RbKAu2Te2 in P-3m1, #164
functional: r2SCAN+rVV10
E above hull: 2 meV/atom
E_coh per atom: 3.13 eV/atom
density of states at the Fermi energy: 0.02 per eV per atom
band-structure Sommerfeld coefficient γ_band: 0.30 mJ/(mol K²)
D_calc: 6.79 g cm⁻³
SOC-corrected formation energy: -0.720 eV/atom

A15 V3Pt in Pm-3n
functional: PBEsol+DMFT
electronic specific-heat coefficient γ: 21.612 mJ/(mol K²)

V2CuCS2 in P3m1
functional: PBEsol+DMFT
electronic specific-heat coefficient γ: 8.238 mJ/(mol K²)

ordered Mg0.25Cd0.75 in Pm-3m, #221
functional: r2SCAN
lowest zone-center optical phonon frequency (negative if imaginary): 74.98 1/cm
mean linear expansion coefficient α at 300 K: 26.10 ppm/K
Grüneisen parameter at 300 K: 2.265
molar heat capacity at constant pressure and 300 K: 25.92 J/(mol K)
standard entropy at 298.15 K: 46.04 J/(mol K)
measured: MgCd3 (P63/mmc): heat capacity = 28.24 cal/(mol K) (298 K)